Calculations on YNiSi (#187) with r²SCAN yield a states at the Fermi level of 0.87 per eV per atom.

With r²SCAN, we obtain for Fr4NaCd3F12 (Im-3m) a magnetisation of 0.032 T and a spin polarisation at Fermi level of -100 %.

With HSE06+BSE, we obtain for barium stannate (#65) (on the lattice of BaTiO3) a refractive index at 589 nm with excitons of 2.087. In experiments on BaSnO3 (Pm-3m), the refractive index is 2.35 (single crystal, at 355 nm, melt-grown, ellipsometry).

Calculations on Pd7BiTe2 (I4/mmm) with r²SCAN yield a volume of 18.9 Å³ per atom.

Calculations on Rh2PdSi2 (P4/mbm) with r²SCAN yield an interband ε2 (3 eV) of 8.8 and an interband ε2 (5 eV) of 9.0.

With r²SCAN, we obtain for Pt9Al2Sn (#123) a colour CIELAB (L*) of 84, a colour CIELAB (a*) of 0.00, a colour CIELAB (b*) of -1 and a colour CIELAB (C*) of 1.

With r²SCAN, we obtain for Pa2O4F (#166) a calculated whole band gap of the insulating spin of 4.12 eV.

With r²SCAN+rVV10, we obtain for C14H12Co3N2O12 (#2) (at 300 K) a median speed (heat carriers along the best direction) of 2.6 km/s and a median lifetime (heat carriers along the best direction) of 8.0 ps.